{"formula": "Ca5Co3Si4O16", "sg": "#2", "xc": "r2SCAN+U", "unit cell volume (28 atoms) [Å³]": 353.1}